Calculated properties

At the r2SCAN+rVV10 with HSE06 band edges level, S on the P site in Sr3ScP3 (P2_1/c) (4e Wyckoff site, (x, y, z) = (0.38, 0.08, 0.66)) (remark: further charges may be stable) shows a zero-phonon line (ZPL) for hole capture at q = 0 of 1.98 eV, a lattice relaxation energy for hole capture by the 0 charge state of 0.20 eV, an average phonon energy for hole capture in charge state 0 of 32 meV, a lower bound on the Huang–Rhys factor S for hole capture in charge state 0 of 6.3, a crossing-point barrier for nonradiative multiphonon hole capture by the center in charge state 0 of 4.00 eV and an emission peak energy for radiative hole capture in charge state 0 of 1.79 eV.
According to r2SCAN with HSE06 band edges, Cd vacancy in Mg2HgCdS4 (I-42m) (remark: further charges may be stable) has a zero-phonon line for electron capture in charge state -1 of 1.12 eV, a Franck–Condon relaxation energy on electron trapping by the -1 charge state of 0.62 eV, an average phonon energy ⟨ħω⟩ for electron trapping at a defect of charge -1 of 27 meV, a HR factor S, lower limit (e⁻ capture, charge state -1) of 22.5, a classical electron capture barrier ΔE_b (initial charge -1) of 0.10 eV and a free-to-bound emission peak (radiative electron capture, initial q = -1) of 0.50 eV.
According to r2SCAN+rVV10 with HSE06 band edges, As on the Se site in rock salt calcium selenide has a zero-phonon line for electron capture in charge state 0 of 1.93 eV, a Franck–Condon relaxation energy on electron trapping by the 0 charge state of 0.44 eV, an average phonon energy ⟨ħω⟩ for electron trapping at a defect of charge 0 of 28 meV, a HR factor S, lower limit (e⁻ capture, charge state 0) of 15.8, a classical electron capture barrier ΔE_b (initial charge 0) of 1.27 eV and a free-to-bound emission peak (radiative electron capture, initial q = 0) of 1.49 eV.
At the DD-RSH-CAM level, Na on the Ca site in α-calcium fluoride (remark: further charges may be stable) shows a zero-phonon line for electron capture in charge state 0 of 9.49 eV, a Franck–Condon relaxation energy on electron trapping by the 0 charge state of 3.87 eV, an average phonon energy ⟨ħω⟩ for electron trapping at a defect of charge 0 of 60 meV, a HR factor S, lower limit (e⁻ capture, charge state 0) of 64.5, a classical electron capture barrier ΔE_b (initial charge 0) of 2.04 eV and a free-to-bound emission peak (radiative electron capture, initial q = 0) of 5.62 eV.
According to r2SCAN+rVV10 with HSE06 band edges, antisite S on the Bi sublattice in AcBi3S6 (P2_1/m) (2e Wyckoff site, (x, y, z) = (0.34, 0.25, 0.9)) (remark: further charges may be stable) has a zero-phonon line (ZPL) for hole capture at q = -1 of 1.03 eV, a lattice relaxation energy for hole capture by the -1 charge state of 0.40 eV, an average phonon energy for hole capture in charge state -1 of 21 meV, a lower bound on the Huang–Rhys factor S for hole capture in charge state -1 of 19.4, a crossing-point barrier for nonradiative multiphonon hole capture by the center in charge state -1 of 0.25 eV and an emission peak energy for radiative hole capture in charge state -1 of 0.63 eV.
At the DFT-HSE06 level, vanadium on the Hf site in polar orthorhombic hafnium oxide (Pca2_1) shows a zero-phonon line for electron capture in charge state 0 of 3.75 eV, a Franck–Condon relaxation energy on electron trapping by the 0 charge state of 1.48 eV, an average phonon energy ⟨ħω⟩ for electron trapping at a defect of charge 0 of 73 meV, a HR factor S, lower limit (e⁻ capture, charge state 0) of 20.2, a classical electron capture barrier ΔE_b (initial charge 0) of 0.86 eV and a free-to-bound emission peak (radiative electron capture, initial q = 0) of 2.26 eV.
According to r2SCAN with HSE06 band edges, the B vacancy in neodymium metaborate (C2/c) (4e Wyckoff site, (x, y, z) = (0, 0.78, 0.25)) has a zero-phonon line for electron capture in charge state -2 of 4.14 eV, a Franck–Condon relaxation energy on electron trapping by the -2 charge state of 1.24 eV, an average phonon energy ⟨ħω⟩ for electron trapping at a defect of charge -2 of 110 meV, a classical electron capture barrier ΔE_b (initial charge -2) of 1.70 eV, a free-to-bound emission peak (radiative electron capture, initial q = -2) of 2.90 eV and a full width at half maximum of the emission band at 300 K for electron capture at charge -2 of 0.88 eV.
According to r2SCAN with HSE06 band edges, O on the P site in FeSi4P4 (P1) (on the 1a site, fractional coordinates 0.76, 0.64, 0.56) has a zero-phonon line (ZPL) for hole capture at q = 0 of 1.40 eV, a lattice relaxation energy for hole capture by the 0 charge state of 0.21 eV, an average phonon energy for hole capture in charge state 0 of 38 meV, a lower bound on the Huang–Rhys factor S for hole capture in charge state 0 of 5.4, a crossing-point barrier for nonradiative multiphonon hole capture by the center in charge state 0 of 1.72 eV and an emission peak energy for radiative hole capture in charge state 0 of 1.19 eV.
According to r2SCAN with HSE06 band edges, an O interstitial in lithium scandate (I4_1/amd) has a zero-phonon line (ZPL) for hole capture at q = -2 of 3.20 eV, a lattice relaxation energy for hole capture by the -2 charge state of 1.75 eV, an emission peak energy for radiative hole capture in charge state -2 of 1.45 eV and a luminescence band width at 300 K for capture of a hole by the defect with charge -2 of 0.82 eV.
At the r2SCAN with HSE06 band edges level, a Mg interstitial in magnesium orthotellurate (R-3) (remark: further charges may be stable) shows a zero-phonon line (ZPL) for hole capture at q = +1 of 4.16 eV, a lattice relaxation energy for hole capture by the +1 charge state of 1.45 eV, an average phonon energy for hole capture in charge state +1 of 73 meV, a lower bound on the Huang–Rhys factor S for hole capture in charge state +1 of 19.9, a crossing-point barrier for nonradiative multiphonon hole capture by the center in charge state +1 of 1.26 eV and an emission peak energy for radiative hole capture in charge state +1 of 2.71 eV.
According to r2SCAN with HSE06 band edges, antisite Ga on the Y sublattice in Y3GaS6 (Cmc2_1) (at (0.18, 0.4, 0.09) on the 8b Wyckoff position) has a zero-phonon line (ZPL) for hole capture at q = -1 of 2.27 eV, a lattice relaxation energy for hole capture by the -1 charge state of 0.65 eV, an average phonon energy for hole capture in charge state -1 of 27 meV, a lower bound on the Huang–Rhys factor S for hole capture in charge state -1 of 23.8, a crossing-point barrier for nonradiative multiphonon hole capture by the center in charge state -1 of 1.01 eV and an emission peak energy for radiative hole capture in charge state -1 of 1.62 eV.
At the r2SCAN with HSE06 band edges level, an O interstitial in β-tungsten trioxide (Pbcn) (remark: further charges may be stable) shows a zero-phonon line (ZPL) for hole capture at q = 0 of 1.67 eV, a lattice relaxation energy for hole capture by the 0 charge state of 1.16 eV, an average phonon energy for hole capture in charge state 0 of 35 meV, a lower bound on the Huang–Rhys factor S for hole capture in charge state 0 of 33.0 and a crossing-point barrier for nonradiative multiphonon hole capture by the center in charge state 0 of 0.06 eV.
According to r2SCAN with HSE06 band edges, F on the O site in ordered Ga0.5Al1.5O3 (R-3) (site (0.0, 0.31, 0.13), multiplicity 18, Wyckoff letter f) (remark: further charges may be stable) has a zero-phonon line (ZPL) for hole capture at q = 0 of 5.85 eV, a lattice relaxation energy for hole capture by the 0 charge state of 1.73 eV, an average phonon energy for hole capture in charge state 0 of 75 meV, a lower bound on the Huang–Rhys factor S for hole capture in charge state 0 of 23.1, a crossing-point barrier for nonradiative multiphonon hole capture by the center in charge state 0 of 2.45 eV and an emission peak energy for radiative hole capture in charge state 0 of 4.12 eV.
At the r2SCAN+rVV10 with HSE06 band edges level, N vacancy in C15H15NO8 (P-1) shows a zero-phonon line (ZPL) for hole capture at q = -1 of 2.92 eV, a lattice relaxation energy for hole capture by the -1 charge state of 0.39 eV, an average phonon energy for hole capture in charge state -1 of 98 meV, a crossing-point barrier for nonradiative multiphonon hole capture by the center in charge state -1 of 4.14 eV, an emission peak energy for radiative hole capture in charge state -1 of 2.54 eV and a luminescence band width at 300 K for capture of a hole by the defect with charge -1 of 0.47 eV.
At the r2SCAN+rVV10 with HSE06 band edges level, the P vacancy in Sr2ZnP2 (Ibam) (remark: further charges may be stable) shows a zero-phonon line for electron capture in charge state +2 of 1.14 eV, a Franck–Condon relaxation energy on electron trapping by the +2 charge state of 0.44 eV, an average phonon energy ⟨ħω⟩ for electron trapping at a defect of charge +2 of 20 meV, a HR factor S, lower limit (e⁻ capture, charge state +2) of 22.2, a classical electron capture barrier ΔE_b (initial charge +2) of 0.28 eV and a free-to-bound emission peak (radiative electron capture, initial q = +2) of 0.70 eV.
At the r2SCAN with HSE06 band edges level, the N vacancy in Sr5Ti2N6 (C2/c) (site (0.06, 0.48, 0.38), multiplicity 8, Wyckoff letter f) shows a zero-phonon line for electron capture in charge state +2 of 1.41 eV, a Franck–Condon relaxation energy on electron trapping by the +2 charge state of 0.44 eV, an average phonon energy ⟨ħω⟩ for electron trapping at a defect of charge +2 of 48 meV, a HR factor S, lower limit (e⁻ capture, charge state +2) of 9.1, a classical electron capture barrier ΔE_b (initial charge +2) of 0.53 eV and a free-to-bound emission peak (radiative electron capture, initial q = +2) of 0.97 eV.
At the r2SCAN+rVV10 with HSE06 band edges level, Ru on the Cd site in zinc blende cadmium telluride (F-43m) shows a zero-phonon line for electron capture in charge state +1 of 0.88 eV, a Franck–Condon relaxation energy on electron trapping by the +1 charge state of 0.22 eV, an average phonon energy ⟨ħω⟩ for electron trapping at a defect of charge +1 of 14 meV, a HR factor S, lower limit (e⁻ capture, charge state +1) of 15.2, a classical electron capture barrier ΔE_b (initial charge +1) of 0.50 eV and a free-to-bound emission peak (radiative electron capture, initial q = +1) of 0.66 eV.
According to r2SCAN with HSE06 band edges, Nb on Ga's site in beta-Ga2O3 (C2/m) (site 4i at 0.34 0 0.19) (remark: further charges may be stable) has a zero-phonon line (ZPL) for hole capture at q = +1 of 2.97 eV.